Simulation summary

Calculations on NpPd8 [I4/mmm] with DFT (r2SCAN) (remark: the magnetic order is undecided) yield a net magnetization of 0.0 μB/atom.

With DFT (PBEsol), we obtain for HgNbTi2B4 [P-6m2] a net magnetization of 0.0 μB/atom.

With hybrid DFT (HSE06), we obtain for MnBr2 [C2/m] a net magnetization of 0.0 μB/atom.

Calculations on TiLu2S5 [C2/m] with rev-vdW-DF2 yield a net magnetization of 0.0 μB/atom.

With r²SCAN+U, we obtain for CaMnTi2O6 [P42mc] a net magnetization of 0.0 μB/atom.

Calculations on SmAgSe2 [R-3m] (with the lattice vectors of NaSmSe2) with mBEEF yield a net magnetization of 1.3 μB/atom.

Calculations on CrRb3S3 [P-1] with r²SCAN+rVV10 yield a net magnetization of 0.2 μB/atom.

Calculations on Bi11In20MoSe48 [P1] with r²SCAN+rVV10 (remark: the magnetic order is undecided) yield a net magnetization of 0.0 μB/atom.

Calculations on Ni3S4 [Fd-3m] with r²SCAN+D4 yield a net magnetization of 0.0 μB/atom.

With PBEsol+SOC, we obtain for cubic VCsF3 a net magnetization of 0.0 μB/atom.

With DFT (r2SCAN), we obtain for Ga3MnSc3Ge2 [P-62m] a net magnetization of 0.0 μB/atom.

Calculations on CaCrMnC2 [I-4m2] with DFT (r2SCAN) yield a net magnetization of 0.0 μB/atom.

With DFT-LDA, we obtain for CoMoNb [P3m1] a net magnetization of 0.2 μB/atom.

With DFT (r2SCAN), we obtain for Pt2Au4In [I4/mmm] a net magnetization of 0.0 μB/atom.

Calculations on AuAgTi [I4mm] with AM05 yield a net magnetization of 0.1 μB/atom.

With r²SCAN+rVV10, we obtain for MnY3K4Te8 [R-3m] a net magnetization of 0.3 μB/atom.